DFT results

| compound | symmetry | theory | cell volume V [Å³] | number of formula units Z |
|---|---|---|---|---|
| V2Ni | C2/m | GGA-PBEsol | 71.59 | 2 |